Calculated properties

formula & space group & functional & optical absorption edge at 1 μm⁻¹ (direct transitions only) [eV] & calculated absorption onset energy minus bandgap [eV] & optical absorption edge at 10 μm⁻¹ (direct transitions only) [eV] & optical absorption coefficient for vertical transitions at a wavelength of 589 nm [per μm] & ideal solar cell efficiency η (thickness L = 0.5 μm, direct absorption) [%] \\
\hline
KNa2AcBr6 & R3 & r²SCAN+rVV10 shifted to the HSE06 gap & 5.74 & 0.03 & 6.21 & 0.00 & 0.0 \\
LaOI & P4/nmm & r²SCAN shifted to the HSE06 gap + spin-orbit coupling & 4.67 & 0.39 & 5.19 & 0.00 & 0.0 \\
NaAgPb2Cl6 & R3 & r²SCAN shifted to the HSE06 gap + spin-orbit coupling & 3.72 & 0.04 & 4.27 & 0.00 & 0.4 \\
C$_4$H$_6$N$_2$O$_4$S & P-1 & r²SCAN+rVV10 shifted to the HSE06 gap & 4.02 & 0.15 & 4.91 & 0.00 & 0.0 \\